Computed values

Formula  Method  Optical dielectric constant  Minimum optical vibrational frequency [cm-1]  Highest zone-centre vibrational frequency including the LO shift [cm-1]  Largest principal refractive index  Mean Born effective charge Z* of ruthenium [e]
marcasite ruthenium diphosphide  r²SCAN  17.41  198  507  4.36  -5.84